First-principles data

## rhombohedral Zn7In6 (R-3m)
r2SCAN results
volume of the unit cell (hexagonal axes, Z = 3): 805.3 Å³
volume per atom: 20.65 Å³

## EuBi11O11(SO3)6F (P1)
r2SCAN results
volume of the unit cell: 689.8 Å³
number of atoms in the cell: 48
volume per atom: 14.37 Å³

## tetragonal CuNiZn2 (P4/mmm)
HSE06 results
volume of the unit cell (Z = 1): 49.81 Å³

## monoclinic Cu2In2S3Te (C2)
HSE06 results
volume of the unit cell: 377.0 Å³
number of formula units Z: 2
volume per atom: 23.56 Å³

## cubic MgZrIrNi (F-43m)
LDA results
volume of the unit cell: 241.4 Å³
number of atoms in the cell: 16
volume per atom: 15.08 Å³

## NpNi2 (R-3m)
PET-OMat-S (machine-learned potential) results
remark: doubtful
volume of the unit cell (hexagonal axes, Z = 6): 259.7 Å³

## rhombohedral Mg2Cd3SSe4 (R3m)
vdW-DF2 results
volume of the unit cell (hexagonal axes): 885.0 Å³
number of formula units Z: 3
volume per atom: 29.50 Å³

## ZrCuIn (P63mc)
HSE12s results
volume of the unit cell (Z = 2): 114.9 Å³
volume per atom: 19.15 Å³